Simulation summary

Compound, Symmetry, Case, Functional, Result, observed
YRu2Ge2B, P4/mmm, -, r2SCAN, energy above hull 91 meV/atom; cohesive energy 5.67 eV/atom; states at Fermi level 0.41 per eV per atom; unenhanced Sommerfeld coefficient 5.82 mJ/(mol K²); density 7.97 g/cm³, -
LaNiRhSnAs, No. 129, -, r2SCAN, energy above hull 76 meV/atom; cohesive energy 4.89 eV/atom; states at Fermi level 0.74 per eV per atom; unenhanced Sommerfeld coefficient 8.70 mJ/(mol K²); density 8.43 g/cm³; formation energy with spin-orbit coupling -0.854 eV/atom, -
YNiP2, P4/nmm, -, r2SCAN, energy above hull 111 meV/atom; cohesive energy 4.96 eV/atom; states at Fermi level 0.71 per eV per atom; unenhanced Sommerfeld coefficient 6.72 mJ/(mol K²); density 5.29 g/cm³, -
MoFeSi, No. 216, -, r2SCAN, vibrational entropy (50 K) 1.8 J/(mol K); vibrational entropy (100 K) 11.4 J/(mol K); vibrational entropy (200 K) 39.0 J/(mol K); vibrational entropy (298 K) 62.7 J/(mol K); vibrational entropy (600 K) 110.7 J/(mol K); vibrational entropy (1000 K) 147.9 J/(mol K), -
Cs2NaVCl6, No. 225, -, r2SCAN+U+rVV10, isochoric heat capacity (50 K) 101 J/(mol K); isochoric heat capacity (100 K) 174 J/(mol K); isochoric heat capacity (200 K) 223 J/(mol K); isochoric heat capacity (298 K) 237 J/(mol K); isochoric heat capacity (600 K) 246 J/(mol K); isochoric heat capacity (1000 K) 248 J/(mol K), -
Ni5Cu2Zn2, C2/m, -, r2SCAN, energy above hull 46 meV/atom; cohesive energy 3.84 eV/atom; states at Fermi level 0.77 per eV per atom; unenhanced Sommerfeld coefficient 16.29 mJ/(mol K²); density 9.13 g/cm³, -
beta-molybdenum disilicide (MoSi2), -, -, r2SCAN, vibrational entropy (50 K) 1.2 J/(mol K); vibrational entropy (100 K) 9.6 J/(mol K); vibrational entropy (200 K) 36.0 J/(mol K); vibrational entropy (298 K) 59.1 J/(mol K); vibrational entropy (600 K) 106.8 J/(mol K); vibrational entropy (1000 K) 144.0 J/(mol K), "MoSi2 (tetragonal, I4/mmm): standard entropy 65 J/(mol K) (298.15 K)"
Sc5Co4Ni, P4/mmm, +0.8% uniaxial strain along [100], PBEsol+DMFT, electronic heat capacity coefficient γ 28.17 mJ/(mol K²), -